First-principles data

CoPtO2 (space group R-3m)
functional: r2SCAN+U
3d-projected electron count per Co site in the occupied bands: 7.2
EF-referenced center of mass of the occupied Co 3d partial DOS: -3.93 eV
5d-projected electron count per Pt site in the occupied bands: 8.6
EF-referenced center of mass of the occupied Pt 5d partial DOS: -3.37 eV
2p-projected electron count per O site in the occupied bands: 4.9
EF-referenced center of mass of the occupied O 2p partial DOS: -6.27 eV

Sc9MgIn2 (space group P4/mmm, No. 123)
functional: DFT-r2SCAN
3d-projected electron count per Sc site in the occupied bands: 1.9
EF-referenced center of mass of the occupied Sc 3d partial DOS: -0.93 eV
5s-projected electron count per In site in the occupied bands: 1.3
EF-referenced center of mass of the occupied In 5s partial DOS: -5.83 eV
5p-projected electron count per In site in the occupied bands: 3.0
EF-referenced center of mass of the occupied In 5p partial DOS: -1.88 eV